{"compound": "Sc2BiSe", "space_group": "R-3m, rhombohedral", "method": "r²SCAN", "reflectance (450 nm) [%]": 42, "reflectance (550 nm) [%]": 40, "reflectance (633 nm) [%]": 38, "reflectance (650 nm) [%]": 38}
{"compound": "Pt2ZrIn", "space_group": "Pmmn, orthorhombic", "method": "r²SCAN", "reflectance (450 nm) [%]": 47, "reflectance (550 nm) [%]": 49, "reflectance (633 nm) [%]": 52, "reflectance (650 nm) [%]": 52}
{"compound": "Ta4MnCo", "space_group": "I422, tetragonal", "method": "r²SCAN", "reflectance (450 nm) [%]": 53, "reflectance (550 nm) [%]": 57, "reflectance (633 nm) [%]": 61, "reflectance (650 nm) [%]": 61}
{"compound": "NiTi6N4", "space_group": "Cmcm, orthorhombic", "method": "r²SCAN", "reflectance (450 nm) [%]": 47, "reflectance (550 nm) [%]": 48, "reflectance (633 nm) [%]": 55, "reflectance (650 nm) [%]": 56}
{"compound": "Hg2Cd", "space_group": "I4/mmm, tetragonal", "method": "r²SCAN", "reflectance (450 nm) [%]": 64, "reflectance (550 nm) [%]": 77, "reflectance (633 nm) [%]": 78, "reflectance (650 nm) [%]": 77}
{"compound": "ZrCu2Al2", "space_group": "I4/mmm", "method": "r²SCAN", "reflectance (450 nm) [%]": 49, "reflectance (550 nm) [%]": 53, "reflectance (633 nm) [%]": 56, "reflectance (650 nm) [%]": 55}
{"compound": "La4RuAu3", "space_group": "Pm", "method": "r²SCAN", "reflectance (450 nm) [%]": 48, "reflectance (550 nm) [%]": 51, "reflectance (633 nm) [%]": 55, "reflectance (650 nm) [%]": 55}
{"compound": "AgPdTe4", "space_group": "P2/m, monoclinic", "method": "r2SCAN+rVV10", "reflectance (450 nm) [%]": 73, "reflectance (550 nm) [%]": 73, "reflectance (633 nm) [%]": 74, "reflectance (650 nm) [%]": 74}
{"compound": "NbNiSb", "space_group": "Pnma, orthorhombic", "method": "r²SCAN", "reflectance (450 nm) [%]": 49, "reflectance (550 nm) [%]": 49, "reflectance (633 nm) [%]": 51, "reflectance (650 nm) [%]": 52}
{"compound": "Ta2BS", "space_group": "P6_3/mmc, hexagonal", "method": "r²SCAN", "reflectance (450 nm) [%]": 40, "reflectance (550 nm) [%]": 44, "reflectance (633 nm) [%]": 51, "reflectance (650 nm) [%]": 53}
{"compound": "TiNb3V8", "space_group": "P3m1, trigonal", "method": "r²SCAN", "reflectance (450 nm) [%]": 60, "reflectance (550 nm) [%]": 65, "reflectance (633 nm) [%]": 64, "reflectance (650 nm) [%]": 64}
{"compound": "TaRu2Zn", "space_group": "P4/mmm, tetragonal", "method": "r²SCAN", "reflectance (450 nm) [%]": 60, "reflectance (550 nm) [%]": 53, "reflectance (633 nm) [%]": 47, "reflectance (650 nm) [%]": 46}
{"compound": "Sr2CuAu2", "space_group": "Immm, orthorhombic", "method": "r²SCAN", "reflectance (450 nm) [%]": 46, "reflectance (550 nm) [%]": 60, "reflectance (633 nm) [%]": 63, "reflectance (650 nm) [%]": 64}
{"compound": "Sc6RuCu5", "space_group": "Cmmm, orthorhombic", "method": "r²SCAN", "reflectance (450 nm) [%]": 40, "reflectance (550 nm) [%]": 42, "reflectance (633 nm) [%]": 42, "reflectance (650 nm) [%]": 42}
{"compound": "Y3Ru3Al", "space_group": "Cmcm", "method": "r²SCAN", "reflectance (450 nm) [%]": 54, "reflectance (550 nm) [%]": 55, "reflectance (633 nm) [%]": 58, "reflectance (650 nm) [%]": 58}
{"compound": "ScNbPd14", "space_group": "P4/mmm, tetragonal", "method": "r²SCAN", "reflectance (450 nm) [%]": 60, "reflectance (550 nm) [%]": 63, "reflectance (633 nm) [%]": 64, "reflectance (650 nm) [%]": 65}